Computed values

YCuS2 (R-3m) by r2SCAN+rVV10 -> energy spacing of the two uppermost valence bands 0.00 eV
RbO4Cl (P42/nmc), on the lattice of CsO4Cl by DFT (PBEsol) (remark: without LO-TO splitting) -> ω_max(Γ) 1079 cm-1
Cu2CdSiSe2S2 (C2) by hybrid DFT (HSE06) -> theoretical Eg^dir 1.89 eV, density ρ 4.84 g cm⁻³, ΔE vs. competing phases 7 meV atom⁻¹
RbCsPtF6 (P312) by SOGGA (remark: without LO-TO splitting) -> ω_max(Γ) 573 cm-1